Computed values

* SrAg2Si2 in No. 129: r²SCAN field gradient Vzz (Sr) 2.20 ×10²¹ V/m², field gradient's asymmetry (Sr) 0.00, quadrupole coupling size (Sr) 16.2 MHz, highest NQR line (Sr) 2.70 MHz
* amorphous silicon-nitrogen (42.9 at.% Si and 57.1 at.% N), H_{i} center: HSE06 (remark: this method missed its lab check in oxides; a learned potential made the glass; only 3 of 12 sites gave a value) standard deviation over sites of the vertical level above valence band (charge 0 to -1) 0.85 eV
* K3Nb2AsSe11 in No. 9: r²SCAN+D4 lattice constant a 14.986 Å, lattice constant b 12.967 Å, lattice constant c 9.982 Å, cell angle β 100.55 degrees
* BaSrSn in No. 216: TASK hole mass (harmonic mean over directions) 0.755 m_e
* chalcopyrite copper gallium ditelluride in No. 122, r2SCAN+rVV10 optimized structure: HSE06 calculated band gap 1.4 eV; vs lab value: band gap = 1.23 eV (chalcopyrite)
* carbon ditelluride in No. 62: rVV10 calculated smallest direct gap 0.675 eV
* AlInAs2(112) [zincblende (110)]/AgInSe2(110) interface, coincidence cell 2: r²SCAN+rVV10 with HSE06 band edges (remark: not checked against measurements) valence offset (film less substrate) 0.33 eV, conduction offset (film less substrate) 0.85 eV
* Sc5Si3/Si(111) stack, with Ca segregation: r²SCAN interface energy 0.47 J/m²
* ordered LiBaSb0.5As0.5 in No. 187: r²SCAN+rVV10 electron mass (in the ab plane) 0.34 m_e, electron mass (along c) 0.82 m_e
* BaYZn3CoO7 in Cmc21: r²SCAN+U energy above hull 14 meV/atom, density 5.50 g/cm³
* KCd2Cl5 in No. 63: r²SCAN+rVV10 shifted to the HSE06 gap refractive index at 589 nm (along a) 1.82, refractive index at 589 nm (along b) 1.82, refractive index at 589 nm (along c) 1.84
* CsK2Ho(PO4)2 in No. 164, N_{O} center, Wyck. 6i, x/a = 0.18, y/b = 0.82, z/c = 0.66: HSE06 (remark: 4f levels left out) transition level above valence band (+1/0) 1.12 eV, transition level below conduction band (+1/0) 5.69 eV, transition level above valence band (0/-1) 2.69 eV, transition level below conduction band (0/-1) 4.11 eV
* Y3Pt4Ga2 in No. 12: r²SCAN volume 20 Å³/atom
* TiPtP in No. 189: r²SCAN mean Bader basin volume (Ti) 9.9 Å³, mean Bader basin volume (Pt) 18.6 Å³, mean Bader basin volume (P) 15.2 Å³
* LiPdCrO4 in No. 74: r²SCAN+U electron density of states mass 2.5 m_e, effective density of conduction states at 300 K 1e+20 per cm³, distance to the next conduction band of its spin 0.00 eV, hole mass 4.0 m_e, hole density of states mass 8.7 m_e, effective density of valence states at 300 K 6.5e+20 per cm³
* YMg3Pt12 in No. 123: r²SCAN states at the Fermi level 0.90 per eV per atom